Computed values

Gd₃Co₃Ga (space group #63) / DFT (r2SCAN) / magnetic moment 18.88 μB/formula unit